Computed values

Fe3OF5 (P1) / r²SCAN+U / electron DOS effective mass 13 m_0 / NC (300 K) 1.2e+21 per cm³ / energy difference from the first conduction band to the next with the same spin 0.10 eV / energy separation to the opposite-spin conduction band minimum 0.63 eV / density of states effective mass of holes 19 m_0 / effective density of states at the valence band edge at 300 K 2e+21 per cm³
LaF3 (Pmmn) / r²SCAN / electron DOS effective mass 6.0 m_0 / NC (300 K) 3.7e+20 per cm³ / splitting between the lowest and second-lowest conduction bands 0.18 eV / mh* 3.8 m_0 / density of states effective mass of holes 5.7 m_0 / effective density of states at the valence band edge at 300 K 3.4e+20 per cm³
Na2PbF6 (P42/mnm) / r²SCAN / electron DOS effective mass 0.98 m_0 / NC (300 K) 2.4e+19 per cm³ / splitting between the lowest and second-lowest conduction bands 0.41 eV / mh* 8.3 m_0 / density of states effective mass of holes 6.3 m_0 / effective density of states at the valence band edge at 300 K 4e+20 per cm³
RbPrHP3O10 (P-1) / r²SCAN / electron DOS effective mass 0.55 m_0 / NC (300 K) 1e+19 per cm³ / splitting between the lowest and second-lowest conduction bands 0.31 eV / mh* 8.3 m_0 / density of states effective mass of holes 6.5 m_0 / effective density of states at the valence band edge at 300 K 4.1e+20 per cm³
Yb(SeO3)F (P-1) / r²SCAN / electron DOS effective mass 12 m_0 / NC (300 K) 1.1e+21 per cm³ / energy difference from the first conduction band to the next with the same spin 3.91 eV / mh* 2.5 m_0 / density of states effective mass of holes 3.8 m_0 / effective density of states at the valence band edge at 300 K 1.8e+20 per cm³
C8H16CuN8Ni (P-1) / r²SCAN+rVV10 / electron DOS effective mass 9.4 m_0 / NC (300 K) 7.2e+20 per cm³ / energy difference from the first conduction band to the next with the same spin 0.67 eV / energy separation to the opposite-spin conduction band minimum 0.72 eV / mh* 29 m_0 / density of states effective mass of holes 12 m_0
CsClF6 (R-3m) / r²SCAN / electron DOS effective mass 5.0 m_0 / NC (300 K) 2.8e+20 per cm³ / splitting between the lowest and second-lowest conduction bands 0.09 eV / mh* 8.5 m_0 / density of states effective mass of holes 21 m_0 / effective density of states at the valence band edge at 300 K 2.4e+21 per cm³
RbNa2NpCl6 (R3) / r²SCAN+rVV10 / electron DOS effective mass 23 m_0 / NC (300 K) 2.8e+21 per cm³ / energy difference from the first conduction band to the next with the same spin 0.11 eV / energy separation to the opposite-spin conduction band minimum 0.78 eV / density of states effective mass of holes 22 m_0 / effective density of states at the valence band edge at 300 K 2.6e+21 per cm³
CuS2O7 (P-1) / r²SCAN / electron DOS effective mass 21 m_0 / NC (300 K) 2.4e+21 per cm³ / energy difference from the first conduction band to the next with the same spin 0.03 eV / mh* 29 m_0 / density of states effective mass of holes 12 m_0 / effective density of states at the valence band edge at 300 K 1.1e+21 per cm³
Rb3Ca2H7 (I4/mmm) / r²SCAN / electron DOS effective mass 2.6 m_0 / NC (300 K) 1.1e+20 per cm³ / splitting between the lowest and second-lowest conduction bands 0.60 eV / mh* 3.2 m_0 / density of states effective mass of holes 6.6 m_0 / effective density of states at the valence band edge at 300 K 4.2e+20 per cm³
Ba2HfTiN4 (P4mm) / r²SCAN / electron DOS effective mass 1.1 m_0 / NC (300 K) 2.9e+19 per cm³ / splitting between the lowest and second-lowest conduction bands 0.55 eV / mh* 0.83 m_0 / density of states effective mass of holes 4.4 m_0 / effective density of states at the valence band edge at 300 K 2.3e+20 per cm³
Cs5Au4I (P4/mmm) / r²SCAN / electron DOS effective mass 0.81 m_0 / NC (300 K) 1.8e+19 per cm³ / splitting between the lowest and second-lowest conduction bands 0.39 eV / mh* 0.40 m_0 / density of states effective mass of holes 0.36 m_0 / effective density of states at the valence band edge at 300 K 5.5e+18 per cm³
ordered Cs0.5Li0.5GdS2 (Cmcm) / r²SCAN+rVV10 / electron DOS effective mass 0.83 m_0 / NC (300 K) 1.9e+19 per cm³ / energy difference from the first conduction band to the next with the same spin 0.00 eV / mh* 1.7 m_0 / density of states effective mass of holes 3.1 m_0 / effective density of states at the valence band edge at 300 K 1.4e+20 per cm³
LiNd2HO3 (Immm) / r²SCAN / electron DOS effective mass 0.86 m_0 / NC (300 K) 2e+19 per cm³ / splitting between the lowest and second-lowest conduction bands 0.84 eV / mh* 0.94 m_0 / density of states effective mass of holes 2.5 m_0 / effective density of states at the valence band edge at 300 K 9.8e+19 per cm³
FrRb2SiF7 (P4/mbm) / r²SCAN / electron DOS effective mass 0.45 m_0 / NC (300 K) 7.6e+18 per cm³ / splitting between the lowest and second-lowest conduction bands 1.76 eV / mh* 1.5 m_0 / density of states effective mass of holes 10 m_0 / effective density of states at the valence band edge at 300 K 8.2e+20 per cm³
PmCoH6 (R-3m) / r²SCAN / electron DOS effective mass 2.2 m_0 / NC (300 K) 8.2e+19 per cm³ / splitting between the lowest and second-lowest conduction bands 2.62 eV / mh* 7.1 m_0 / density of states effective mass of holes 24 m_0 / effective density of states at the valence band edge at 300 K 3e+21 per cm³
HfF4·3H2O (P21/c) / r²SCAN+rVV10 / electron DOS effective mass 4.5 m_0 / NC (300 K) 2.4e+20 per cm³ / splitting between the lowest and second-lowest conduction bands 0.00 eV / mh* 23 m_0 / density of states effective mass of holes 17 m_0 / effective density of states at the valence band edge at 300 K 1.8e+21 per cm³
Sr4SBr6 (P42/nmc) / r²SCAN+rVV10 / electron DOS effective mass 0.36 m_0 / NC (300 K) 5.4e+18 per cm³ / splitting between the lowest and second-lowest conduction bands 0.75 eV / mh* 23 m_0 / density of states effective mass of holes 18 m_0 / effective density of states at the valence band edge at 300 K 1.9e+21 per cm³
C12H21NO (P21) / r²SCAN+rVV10 / electron DOS effective mass 3.5 m_0 / NC (300 K) 1.7e+20 per cm³ / splitting between the lowest and second-lowest conduction bands 0.18 eV / mh* 6.1 m_0 / density of states effective mass of holes 7.4 m_0 / effective density of states at the valence band edge at 300 K 5.1e+20 per cm³
FeHfF6 (P-1) / r²SCAN+U / electron DOS effective mass 14 m_0 / NC (300 K) 1.4e+21 per cm³ / energy difference from the first conduction band to the next with the same spin 0.03 eV / mh* 44 m_0 / density of states effective mass of holes 26 m_0 / effective density of states at the valence band edge at 300 K 3.3e+21 per cm³
RbCeBr5 (C2/c) / r²SCAN+rVV10 / electron DOS effective mass 46 m_0 / NC (300 K) 7.9e+21 per cm³ / splitting between the lowest and second-lowest conduction bands 0.00 eV / mh* 5.1 m_0 / density of states effective mass of holes 9.2 m_0 / effective density of states at the valence band edge at 300 K 7e+20 per cm³
Tl2TcBr6 (Fm-3m) / r²SCAN+rVV10 / electron DOS effective mass 1.5 m_0 / NC (300 K) 4.7e+19 per cm³ / energy difference from the first conduction band to the next with the same spin 0.13 eV / mh* 2.2 m_0 / density of states effective mass of holes 7.0 m_0 / effective density of states at the valence band edge at 300 K 4.7e+20 per cm³
Ba2InCrTe5 (Cmc21) / r²SCAN+rVV10 / electron DOS effective mass 1.6 m_0 / NC (300 K) 5.2e+19 per cm³ / energy difference from the first conduction band to the next with the same spin 0.29 eV / mh* 0.52 m_0 / density of states effective mass of holes 0.68 m_0 / effective density of states at the valence band edge at 300 K 1.4e+19 per cm³
LuBiV2O8 (I-4m2) / r²SCAN / electron DOS effective mass 1.7 m_0 / NC (300 K) 5.4e+19 per cm³ / splitting between the lowest and second-lowest conduction bands 0.47 eV / mh* 1.4 m_0 / density of states effective mass of holes 2.2 m_0 / effective density of states at the valence band edge at 300 K 8.2e+19 per cm³